Calculations on Br (No. 69) (2 GPa) with r2SCAN+D3(BJ) yield a b-axis lattice constant of 6.542 Å, a cell length c of 9.497 Å, a mass per unit volume of 4.439 g cm⁻³, an avg. NN distance rNN of 2.338 Å and a mean distance between the Br site and its first-shell neighbors of 2.338 Å. In experiments on Br2 (solid, Cmce) at ambient pressure, the density is 4.05 g/cm³ (solid). Calculations on the Y–vacancy complex (Y_La–V_La) in A-La₂O₃ with HSE (remark: the host may rearrange around Y_La–v_La(0); the host may rearrange around v_La(0)) yield a binding energy Eb for Y_La× + V_La× ⇌ (Y_La-V_La)× (energy cost of separating the pair) of 0.24 eV. With HSE, we obtain for AuCs₃Ge₄ (No. 59) a calculated band gap Eg of 1.37 eV. With r²SCAN, we obtain for a (001) slab of Zn₂CaSrF₈ (No. 82) (2 F termination above CaZn and, on the other side, 2 F termination above SrZn) an average surface energy of the two slab faces of 0.56 J/m², an ESS − EV (filled surface states) of 0.33 eV and a mean direction-averaged surface stress (tensile positive) of 0.5 N/m. With r²SCAN, we obtain for Pt₂LuSi₂ (No. 139) a 5d-projected local density of states at the Fermi level per eV per lutetium atom of 0.62, a 4f-projected local density of states at the Fermi level per eV per lutetium atom of 0.002, a 5d-projected local density of states at the Fermi level per eV per platinum atom of 0.49 and a 3p-projected local density of states at the Fermi level per eV per silicon atom of 0.33. With r2SCAN+rVV10, we obtain for C₁₂H₃₂Cl₂MgN₄O₆ (No. 2) an elastic tensor component C24 of 5.0 GPa, an elastic tensor component C25 of 1.7 GPa, an elastic tensor component C26 of 1.3 GPa, an elastic tensor component C34 of -4.4 GPa, an elastic tensor component C35 of -0.7 GPa and an elastic tensor component C36 of 1.2 GPa. With r2SCAN+D3(BJ), we obtain for C₇H₅NO₅ (No. 2) ((001)-plane biaxial strain: +0.75%) a calculated Eg (direct) of 2.760 eV. With r2SCAN+rVV10, we obtain for Ge₃₉Te₃₉As₂₂ glass (remark: a learned potential made the glass) a dens. of 5.33 g cm⁻³.